First-principles data

| Crystal | Symmetry | Case | Theory | Remark | Result | experiment |
|---|---|---|---|---|---|---|
| BiFePtO6 | P-31c | at 600 K | r2SCAN+U | - | lattice contribution to the thermal conductivity along a within one grain of size 100 nm 4.1 W m⁻¹ K⁻¹; κL along b in a single 100 nm grain 4.1 W m⁻¹ K⁻¹; lattice thermal conductivity along the c axis within a single 100 nm grain 4.3 W m⁻¹ K⁻¹ | - |
| diamond cubic Si | Fd-3m | As on Si's site | HSE06 | further charges may be stable | charge-state transition level (+1/0) referenced to the VBM 1.12 eV; charge-state transition level (+1/0) under the CBM 0.03 eV | Si (Fd-3m): defect level below the conduction band 53.7 meV (for As, donor, ground state), defect level below the conduction band 0.05 eV (for As, donor, approximate) |
| C2NbV | P-6m2 | lattice fixed to that of TaNbC2 | HISS | - | calculated band gap Eg 0.00 eV | - |
| gadolinium orthogallate | R-3c | - | LDA+U | - | largest atomic spin magnetic moment 6.865 μ_B | - |
| dimagnesium silicate | P-3m1 | - | r²SCAN | - | me* (∥ ab) 0.43 m_0; electron m* (∥ c) 0.43 m_0 | - |
| Ga2SSe | P-3m1 | 2D sheet, 3L | rev-vdW-DF2 | doubtful | surface ionisation energy 5.65 eV | - |
| Li3RbSe2 | C2/m | - | r²SCAN | - | average Bader volume of Rb 30.5 Å³; average Bader volume of Li 3.9 Å³; average Bader volume of Se 48.9 Å³ | - |
| BPdRh | Fdd2 | - | r²SCAN | - | mean atoms-in-molecules (AIM) charge on Rh -0.12 e; mean atoms-in-molecules (AIM) charge on Pd -0.02 e; mean atoms-in-molecules (AIM) charge on B 0.15 e | - |
| C17H18Br2N2O | C2/c | - | r2SCAN+rVV10 | - | O-site Vzz -17.3 ×10²¹ V/m²; EFG asymmetry (O) 0.08; magnitude of the O quadrupole coupling constant 10.7 MHz; maximum oxygen nuclear quadrupole resonance (NQR) frequency 3.21 MHz; N-site Vzz -11.0 ×10²¹ V/m²; EFG asymmetry (N) 0.05 | - |
| Ca2Mg4Zn | R-3m | - | r²SCAN | - | reflectance at a wavelength of 450 nm 76 %; reflectance at a wavelength of 550 nm 73 %; reflectance at a wavelength of 633 nm 78 %; reflectance at a wavelength of 650 nm 78 % | - |
| Se6Sn3Te | P2_1/m | - | r2SCAN+rVV10 | - | mean atoms-in-molecules (AIM) charge on Sn 1.07 e; mean atoms-in-molecules (AIM) charge on Te 0.87 e; mean atoms-in-molecules (AIM) charge on Se -0.68 e | - |
| beta-Ga2O3 | C2/m | C on O's site next to N on O's site | r²SCAN | - | metastable charge-state transition level (+3/+2) referenced to the VBM 1.37 eV; metastable charge-state transition level (+2/+1) referenced to the VBM 1.60 eV; metastable charge-state transition level (+1/0) referenced to the VBM 1.91 eV; metastable charge-state transition level (0/-1) referenced to the VBM 1.76 eV | - |